DFT results

With r²SCAN shifted to the HSE06 gap, we obtain for Fr2SrTa2O7 (I4/mmm, no. 139) an index of refraction at 589 nm for light polarized perpendicular to the c-axis of 2.02 and a nc(589 nm) of 2.06.
With DFT (r2SCAN), we obtain for Zr3ZnC (Cmcm, no. 63) an electronic density of states at the Fermi level N(EF) of 0.62 per eV per atom.
Calculations on Ta on In's site in zinc-blende InP (F-43m) with DD-RSH-CAM yield a full width at half maximum of the emission band at 300 K for electron capture at charge +2 of 0.22 eV.
Calculations on NiZn4 (I4/m) with DFT (r2SCAN) yield a C16 of -19.0 GPa.
Calculations on CaAu2Al5 (Immm, no. 71) with DFT (r2SCAN) yield a plasma frequency ωp of 5.13 eV, an RMS Fermi velocity of 7.99 ×10⁵ m/s, a ρ·λ of 16.3 ×10⁻¹⁶ Ω m², a minimum plasma frequency of 4.61 eV, a Drude plasma energy (maximum over directions) of 6.03 eV and a product of resistivity and electron mean free path along the most favourable axis of 11.9 ×10⁻¹⁶ Ω m².
Calculations on Sr2CaNbO6 (P21/c, no. 14) with DFT (r2SCAN) yield a lattice constant a of 5.805 Å, a b-axis lattice constant of 5.968 Å and a c of 10.09 Å.
With DFT (r2SCAN), we obtain for AgAuSn (I4mm) a density of states within about 0.2 eV of the Fermi energy of 0.281 states/eV per atom, an average electron speed at the Fermi level of 10.88 10⁵ m/s, an orientationally averaged unscreened plasma frequency of 6.998 eV, a basal-plane Drude plasma energy ħω_p of 7.515 eV, a ħω_p,c of 5.827 eV and an orientationally averaged ρλ figure of merit of 12.06 10⁻¹⁶ Ω m².
Calculations on LaMgCo2Ge2 (P4mm, no. 99) with DFT (r2SCAN) (remark: metallic, and in good metals electrons carry most of the heat) yield a bulk modulus divided by modulus of rigidity of 1.98, a longitudinal wave velocity of 4.53 km s⁻¹, a shear sound velocity of 2.49 km s⁻¹, an average sound velocity of 2.78 km s⁻¹, a θD of 312 K and a κL,min of 0.76 W/(m K).
With r²SCAN with HSE06 band edges, we obtain for N on O's site in Ca2Al2O5 (Ima2) (site 8c at 0.14 0.06 0.48, in the growth that favours it most) (remark: further charges may be stable) a formation energy with the Fermi level at midgap of 1.60 eV.
Calculations on free holes in Sr2CaAs2 (Ibam, no. 72) with r²SCAN + spin-orbit coupling yield a highest power factor normalised by the relaxation time at 300 K with a Seebeck coefficient of magnitude no less than 100 microvolts per K of 5.8 ×10¹⁰ W/(m K² s).
Calculations on the neutral V(Cd) defect in Cd2Zn2TeSe3 (C2, no. 5) (Cd-rich) with r²SCAN+rVV10 yield a change in total magnetization of 0.0 μ_B.
Calculations on Rb2CmCl5 (Pnma) with r²SCAN+rVV10 yield an energy above the ground-state hull of 0.0 meV atom⁻¹, an E_coh of 4.07 eV per atom, a crystallographic density Dx of 4.30 g/cm3, a total moment μ_tot of 0.00 μB per formula unit and a ΔEf with SOC of -2.513 eV per atom.
Calculations on LaY5Mg6 (Cmmm, no. 65) with DFT (r2SCAN) yield an average La Bader charge of 0.58 e, an average Y Bader charge of 0.99 e and an average Mg Bader charge of -0.92 e.
With r²SCAN+rVV10, we obtain for Ccce AuSn4(010) grown on Fm-3m calcium sulfide (100) a minimum distance across the interface d_min of 2.51 Å and an interface dipole potential of 1.04 eV.
With r²SCAN+rVV10 with HSE06 band edges, we obtain for the Cc copper germanium sulfide (010)/Pm-3m strontium zirconate (110) heterojunction a VBO (film − the substrate) of 2.55 eV and a CBO (film − the substrate) of -1.06 eV.
With DFT (r2SCAN), we obtain for CaSb2Te4 (R-3m, no. 166) a modulus of elasticity in shear of 15 GPa and a Young's modulus of 37 GPa.
With DFT (r2SCAN), we obtain for LiPd3Al (Cmcm, no. 63) a formation energy of -0.70 eV per atom.
With DD-RSH-CAM, we obtain for the V(Se) defect in Y2TeSe2 (Immm, no. 71) (remark: further charges may be stable) a trap level Et − Ev (2+/+) of 1.55 eV, a trap depth Ec − Et (2+/+) of 0.87 eV, a trap level Et − Ev (+/0) of 2.03 eV and a trap depth Ec − Et (+/0) of 0.38 eV.
Calculations on Ba3Bi2O5Se (P4/mmm, no. 123) with DFT (r2SCAN) yield a lowest optical-branch frequency at the BZ center (negative for an imaginary mode) of -39.84 cm^-1.
Calculations on Gd7YO12 (I212121, no. 24) with DFT (r2SCAN) yield a number of electrons in occupied 2p states per O atom of 4.9 and an occupied O 2p band center relative to the valence band maximum of -1.59 eV.
With DFT (r2SCAN), we obtain for Np(BH4)3 (Fm-3c, no. 226) a calculated direct gap Eg^dir of 2.14 eV and a calculated band gap with SOC of 1.87 eV.
Calculations on Cs2NaNiBr6 (P-3m1, no. 164) with r²SCAN+U+rVV10 yield an average QTAIM atomic volume of Cs of 37.9 Å³, an average QTAIM atomic volume of Na of 8.6 Å³, an average QTAIM atomic volume of Ni of 10.9 Å³ and an average QTAIM atomic volume of Br of 36.3 Å³.
Calculations on the Zn(Hg) defect in HgGeSe (P3m1, no. 156) (1 in 9) with PET-OMat-S (machine-learned potential) yield a substitution energy of 0.35 eV.
Calculations on BaSrMgTe3 (Pnma) with r²SCAN+rVV10 yield a calculated energy gap of 1.91 eV.